Task: estimate the r2SCAN result for orthorhombic Ag₂BaGeS₄ (I222, orthorhombic).
Answer: largest linear electro-optic coefficient 4.52 pm/V, largest EO figure of merit n³r 63.4 pm/V and maximum electro-optic figure of merit n³r/ε (ε along the field) 5.48 pm/V

Q: What does r2SCAN give for RbSnIO6 (P6322)?
A: The largest linear electro-optic coefficient is 0.07 pm/V, the largest EO figure of merit n³r is 0.31 pm/V and the maximum electro-optic figure of merit n³r/ε (ε along the field) is 0.04 pm/V.

Task: estimate the r²SCAN and r²SCAN+rVV10 result for triclinic BF₆InSr (P1, triclinic).
Answer: largest linear electro-optic coefficient 5.37 pm/V, largest EO figure of merit n³r 20.7 pm/V and maximum electro-optic figure of merit n³r/ε (ε along the field) 3.00 pm/V

Task: estimate the r2SCAN result for Zr2RuPdSb2 (I-42d).
Answer: largest linear electro-optic coefficient 0.90 pm/V, largest EO figure of merit n³r 60.2 pm/V and maximum electro-optic figure of merit n³r/ε (ε along the field) 2.42 pm/V

Task: estimate the r²SCAN and r²SCAN+rVV10 result for orthorhombic Ge₂O₇S (Pmn2₁, orthorhombic).
Answer: largest linear electro-optic coefficient 2.87 pm/V, largest EO figure of merit n³r 12.1 pm/V and maximum electro-optic figure of merit n³r/ε (ε along the field) 1.98 pm/V

Task: estimate the r2SCAN result for half-Heusler RhSbZr.
Answer: largest linear electro-optic coefficient 0.72 pm/V, largest EO figure of merit n³r 41.9 pm/V, maximum electro-optic figure of merit n³r/ε (ε along the field) 1.94 pm/V and optical index n 3.883

Task: estimate the r2SCAN result for trigonal CaGeO₆Se (P312, trigonal).
Answer: largest linear electro-optic coefficient 0.35 pm/V, largest EO figure of merit n³r 2.36 pm/V and maximum electro-optic figure of merit n³r/ε (ε along the field) 0.21 pm/V

Task: estimate the r2SCAN result for orthorhombic MgN₂Sn.
Answer: largest linear electro-optic coefficient 2.06 pm/V, largest EO figure of merit n³r 27.7 pm/V and maximum electro-optic figure of merit n³r/ε (ε along the field) 2.66 pm/V

Task: estimate the r2SCAN result for hexagonal FLaTe (P6̄m2, hexagonal).
Answer: largest linear electro-optic coefficient 7.79 pm/V, largest EO figure of merit n³r 139 pm/V and maximum electro-optic figure of merit n³r/ε (ε along the field) 8.58 pm/V

Task: estimate the r²SCAN and r²SCAN+rVV10 result for Zn4TeSe3 (P-43m).
Answer: largest linear electro-optic coefficient 2.86 pm/V, largest EO figure of merit n³r 50.8 pm/V, maximum electro-optic figure of merit n³r/ε (ε along the field) 5.22 pm/V and optical index n 2.609

Q: What does r2SCAN give for 19H-CSi?
A: The largest linear electro-optic coefficient is 0.33 pm/V, the largest EO figure of merit n³r is 5.60 pm/V and the maximum electro-optic figure of merit n³r/ε (ε along the field) is 0.57 pm/V.